1. magnesite (magnesium carbonate): r2SCAN+U conventional cell volume (hexagonal axes, Z = 6) 278.4 Å³
2. Zr2Ni2Bi in P4/mbm: r2SCAN conventional cell volume 178.7 Å³, number of formula units Z 2, volume per atom 17.87 Å³
3. Be$_4$P$_2$Te in P3m1, No. 156: HSE06 conventional cell volume (Z = 1) 109.1 Å³
4. BaAl$_2$ZrO$_6$ in I-42m, No. 121: rigid-ion Morse (force field) conventional cell volume (Z = 2) 216.6 Å³, volume per atom 10.83 Å³
5. RuZn$_8$ in I4/mmm, No. 139: r2SCAN conventional cell volume 248.0 Å³, number of formula units Z 2, volume per atom 13.78 Å³
6. AlB2-type lutetium diboride in P6/mmm, No. 191: r2SCAN conventional cell volume (3 atoms) 33.57 Å³
7. L10 NiCu: PBEsol conventional cell volume 21.55 Å³, number of atoms in the cell 2
8. CuSbOSe in Aem2, No. 39: r2SCAN conventional cell volume 287.2 Å³, number of atoms in the cell 16, volume per atom 17.95 Å³
9. AgCuSn in I4/mmm, No. 139: r2SCAN conventional cell volume 220.9 Å³, number of atoms in the cell 12
10. CuAu-ordered Ga2AsP in P-4m2: MS2 conventional cell volume 87.22 Å³, number of formula units Z 1
11. PdSc$_2$NpO$_8$ in Cmmm, No. 65: r2SCAN conventional cell volume 294.2 Å³, number of formula units Z 2, volume per atom 12.26 Å³
12. Cs5AuBr4 in I4/mmm: r2SCAN conventional cell volume (Z = 2) 976.2 Å³